DFT results

Task: estimate the r2SCAN shifted to the HSE06 gap result for monoclinic Ag$_2$F$_3$ (#15).
Answer: refractive index n (λ → ∞) 2.17, ε$_∞$ 4.72, real part of the complex refractive index at 589 nm 2.75, double refraction at long wavelengths 0.438, refractive-index anisotropy at 589 nm 0.929 and photon energy hν at the 1 per micron onset of direct absorption 2.35 eV

Q: What does r2SCAN shifted to the HSE06 gap give for CsKCaH4 (I4mm)?
A: The refractive index n (λ → ∞) is 1.67, the ε$_∞$ is 2.80, the real part of the complex refractive index at 589 nm is 1.72, the double refraction at long wavelengths is 0.002, the refractive-index anisotropy at 589 nm is 0.003 and the Abbe number is 20.

Task: estimate the r2SCAN shifted to the HSE06 gap result for monoclinic LiCaUN$_3$ (#11).
Answer: refractive index n (λ → ∞) 2.46, ε$_∞$ 6.07, real part of the complex refractive index at 589 nm 2.63, double refraction at long wavelengths 0.370, refractive-index anisotropy at 589 nm 0.470 and photon energy hν at the 1 per micron onset of direct absorption 2.81 eV

Task: estimate the r2SCAN shifted to the HSE06 gap result for rhombohedral Cs$_3$Ac$_3$PuO$_8$ (#166).
Answer: refractive index n (λ → ∞) 1.80, ε$_∞$ 3.26, real part of the complex refractive index at 589 nm 1.83, double refraction at long wavelengths 0.085, refractive-index anisotropy at 589 nm 0.094 and Abbe number 39

Task: estimate the r2SCAN+rVV10 shifted to the HSE06 gap result for C12H24B2F8Na5NdO21 (R32).
Answer: refractive index n (λ → ∞) 1.50, ε$_∞$ 2.25, real part of the complex refractive index at 589 nm 1.51, double refraction at long wavelengths 0.005, refractive-index anisotropy at 589 nm 0.005 and Abbe number 69

Q: What does r2SCAN shifted to the HSE06 gap give for AgRhF4 (C2/c)?
A: The refractive index n (λ → ∞) is 1.82, the ε$_∞$ is 3.30, the real part of the complex refractive index at 589 nm is 1.88, the double refraction at long wavelengths is 0.119, the refractive-index anisotropy at 589 nm is 0.147 and the Abbe number is 16.

Task: estimate the r2SCAN+U+rVV10 shifted to the HSE06 gap result for Cs4MnGe3Br12 (Im-3m).
Answer: refractive index n (λ → ∞) 2.33, ε$_∞$ 5.42, real part of the complex refractive index at 589 nm 2.86, photon energy hν at the 1 per micron onset of direct absorption 2.13 eV, theoretical onset–gap separation (E$_{onset}$ − E$_{gap}$) 0.02 eV and photon energy hν at the 10 per micron onset of direct absorption 2.44 eV

Task: estimate the r2SCAN+U+rVV10 shifted to the HSE06 gap result for monoclinic RbMoCl$_6$ (#8).
Answer: refractive index n (λ → ∞) 2.12, ε$_∞$ 4.50, real part of the complex refractive index at 589 nm 2.84, double refraction at long wavelengths 0.172, refractive-index anisotropy at 589 nm 0.603 and photon energy hν at the 1 per micron onset of direct absorption 1.96 eV

Q: What does r2SCAN shifted to the HSE06 gap give for monoclinic KNaNbF$_6$ (#15)?
A: The refractive index n (λ → ∞) is 1.42, the ε$_∞$ is 2.01, the real part of the complex refractive index at 589 nm is 1.43, the double refraction at long wavelengths is 0.015, the refractive-index anisotropy at 589 nm is 0.020 and the photon energy hν at the 1 per micron onset of direct absorption is 2.43 eV.

Q: What does r2SCAN+U shifted to the HSE06 gap give for Mg30NiNbO32 (P4/mmm)?
A: The refractive index n (λ → ∞) is 1.73, the ε$_∞$ is 2.99, the real part of the complex refractive index at 589 nm is 1.70, the double refraction at long wavelengths is 0.008, the refractive-index anisotropy at 589 nm is 0.055 and the photon energy hν at the 1 per micron onset of direct absorption is 1.93 eV.

Q: What does r2SCAN shifted to the HSE06 gap give for SrGa4S7 (Pmn21)?
A: The refractive index n (λ → ∞) is 2.27, the ε$_∞$ is 5.15, the real part of the complex refractive index at 589 nm is 2.36, the double refraction at long wavelengths is 0.070, the refractive-index anisotropy at 589 nm is 0.079 and the Abbe number is 19.

Q: What does r2SCAN+rVV10 shifted to the HSE06 gap give for monoclinic Sr$_6$Te$_5$ (#12)?
A: The refractive index n (λ → ∞) is 2.71, the ε$_∞$ is 7.35, the real part of the complex refractive index at 589 nm is 2.19, the double refraction at long wavelengths is 0.017, the refractive-index anisotropy at 589 nm is 0.493 and the photon energy hν at the 1 per micron onset of direct absorption is 0.82 eV.

Q: What does r2SCAN+rVV10 shifted to the HSE06 gap give for monoclinic BaLa$_2$Ge$_2$S$_8$ (#9)?
A: The refractive index n (λ → ∞) is 2.32, the ε$_∞$ is 5.38, the real part of the complex refractive index at 589 nm is 2.42, the double refraction at long wavelengths is 0.044, the refractive-index anisotropy at 589 nm is 0.047 and the Abbe number is 17.

Q: What does r2SCAN+U shifted to the HSE06 gap give for orthorhombic CsTiVF$_6$ (#74)?
A: The refractive index n (λ → ∞) is 1.58, the ε$_∞$ is 2.51, the real part of the complex refractive index at 589 nm is 1.80, the double refraction at long wavelengths is 0.056, the refractive-index anisotropy at 589 nm is 0.246 and the photon energy hν at the 1 per micron onset of direct absorption is 1.97 eV.

Task: estimate the r2SCAN shifted to the HSE06 gap result for tetragonal Li$_2$CaPaF$_8$ (#82).
Answer: refractive index n (λ → ∞) 1.48, ε$_∞$ 2.20, real part of the complex refractive index at 589 nm 1.49, double refraction at long wavelengths 0.021, refractive-index anisotropy at 589 nm 0.022 and Abbe number 88

Task: estimate the r2SCAN shifted to the HSE06 gap result for Ce3Ti2N6 (I4/mmm).
Answer: refractive index n (λ → ∞) 3.40, ε$_∞$ 11.6, real part of the complex refractive index at 589 nm 3.28, double refraction at long wavelengths 0.041, refractive-index anisotropy at 589 nm 0.175 and photon energy hν at the 1 per micron onset of direct absorption 1.28 eV

Task: estimate the r2SCAN+U shifted to the HSE06 gap result for Mn2(BO3)F (Pnma).
Answer: refractive index n (λ → ∞) 1.72, ε$_∞$ 2.96, real part of the complex refractive index at 589 nm 1.74, double refraction at long wavelengths 0.041, refractive-index anisotropy at 589 nm 0.043 and Abbe number 49

Q: What does r2SCAN+rVV10 shifted to the HSE06 gap give for orthorhombic K$_2$Ag$_2$SnTe$_4$ (#42)?
A: The refractive index n (λ → ∞) is 2.86, the ε$_∞$ is 8.18, the real part of the complex refractive index at 589 nm is 3.87, the double refraction at long wavelengths is 0.417, the refractive-index anisotropy at 589 nm is 1.468 and the photon energy hν at the 1 per micron onset of direct absorption is 1.60 eV.

Task: estimate the r2SCAN+rVV10 shifted to the HSE06 gap result for monoclinic Tl$_3$TcF$_7$ (#8).
Answer: refractive index n (λ → ∞) 1.81, ε$_∞$ 3.28, real part of the complex refractive index at 589 nm 1.85, double refraction at long wavelengths 0.070, refractive-index anisotropy at 589 nm 0.081 and Abbe number 27

Task: estimate the r2SCAN shifted to the HSE06 gap result for monoclinic Sr$_2$CeHfO$_6$ (#14).
Answer: refractive index n (λ → ∞) 1.98, ε$_∞$ 3.93, real part of the complex refractive index at 589 nm 2.03, double refraction at long wavelengths 0.013, refractive-index anisotropy at 589 nm 0.014 and Abbe number 31

Q: What does r2SCAN+rVV10 shifted to the HSE06 gap give for C11H11BrS3Si (P-1)?
A: The refractive index n (λ → ∞) is 1.87, the ε$_∞$ is 3.49, the real part of the complex refractive index at 589 nm is 1.92, the double refraction at long wavelengths is 0.408, the refractive-index anisotropy at 589 nm is 0.467 and the Abbe number is 21.

Task: estimate the r2SCAN shifted to the HSE06 gap result for tetragonal Ba$_3$GeO$_5$ (#130).
Answer: refractive index n (λ → ∞) 1.88, ε$_∞$ 3.52, real part of the complex refractive index at 589 nm 1.91, double refraction at long wavelengths 0.011, refractive-index anisotropy at 589 nm 0.011 and Abbe number 42
Experimentally, Ba3GeO5 (tetragonal) has a refractive index of 1.9 (at 589 nm, least principal value).

Q: What does r2SCAN+rVV10 shifted to the HSE06 gap give for triclinic Pb$_2$IrBr$_8$ (#2)?
A: The refractive index n (λ → ∞) is 3.57, the ε$_∞$ is 12.7, the real part of the complex refractive index at 589 nm is 1.81, the double refraction at long wavelengths is 2.124, the refractive-index anisotropy at 589 nm is 1.044 and the photon energy hν at the 1 per micron onset of direct absorption is 0.74 eV.

Q: What does r2SCAN shifted to the HSE06 gap give for monoclinic MgCd$_2$NpO$_6$ (#14)?
A: The refractive index n (λ → ∞) is 2.12, the ε$_∞$ is 4.49, the real part of the complex refractive index at 589 nm is 2.18, the double refraction at long wavelengths is 0.041, the refractive-index anisotropy at 589 nm is 0.043 and the Abbe number is 25.

Task: estimate the r2SCAN shifted to the HSE06 gap result for AcWO4F (C2/m).
Answer: refractive index n (λ → ∞) 1.71, ε$_∞$ 2.93, real part of the complex refractive index at 589 nm 1.74, double refraction at long wavelengths 0.052, refractive-index anisotropy at 589 nm 0.055 and Abbe number 43

Task: estimate the r2SCAN shifted to the HSE06 gap result for monoclinic BaPuV2O8 (C2/m).
Answer: refractive index n (λ → ∞) 1.90, ε$_∞$ 3.62, real part of the complex refractive index at 589 nm 1.95, double refraction at long wavelengths 0.070, refractive-index anisotropy at 589 nm 0.070 and Abbe number 28

Task: estimate the r2SCAN+rVV10 shifted to the HSE06 gap result for triclinic C$_{16}$H$_{22}$ORu (#2).
Answer: refractive index n (λ → ∞) 1.83, ε$_∞$ 3.35, real part of the complex refractive index at 589 nm 1.87, double refraction at long wavelengths 0.101, refractive-index anisotropy at 589 nm 0.118 and Abbe number 29

Task: estimate the r2SCAN shifted to the HSE06 gap result for monoclinic CuPdF$_4$ (#7).
Answer: refractive index n (λ → ∞) 1.75, ε$_∞$ 3.08, real part of the complex refractive index at 589 nm 1.81, double refraction at long wavelengths 0.066, refractive-index anisotropy at 589 nm 0.073 and Abbe number 19

Task: estimate the r2SCAN shifted to the HSE06 gap result for tetragonal AcOBr (#129).
Answer: refractive index n (λ → ∞) 1.99, ε$_∞$ 3.97, real part of the complex refractive index at 589 nm 2.03, double refraction at long wavelengths 0.023, refractive-index anisotropy at 589 nm 0.023 and Abbe number 40

Q: What does r2SCAN shifted to the HSE06 gap give for tetragonal HfZr$_2$Pt$_4$Sb$_4$ (#121)?
A: The refractive index n (λ → ∞) is 3.85, the ε$_∞$ is 14.8, the real part of the complex refractive index at 589 nm is 5.29, the double refraction at long wavelengths is 0.048, the refractive-index anisotropy at 589 nm is 0.124 and the photon energy hν at the 1 per micron onset of direct absorption is 1.92 eV.

Task: estimate the r2SCAN+rVV10 shifted to the HSE06 gap result for KHg2InS4 (I222).
Answer: refractive index n (λ → ∞) 2.33, ε$_∞$ 5.44, real part of the complex refractive index at 589 nm 2.48, double refraction at long wavelengths 0.402, refractive-index anisotropy at 589 nm 0.479 and Abbe number 12

Task: estimate the r2SCAN+rVV10 shifted to the HSE06 gap result for monoclinic C$_4$H$_{14}$CoN$_2$O$_6$P$_2$ (#15).
Answer: refractive index n (λ → ∞) 1.54, ε$_∞$ 2.37, real part of the complex refractive index at 589 nm 1.55, double refraction at long wavelengths 0.021, refractive-index anisotropy at 589 nm 0.022 and Abbe number 81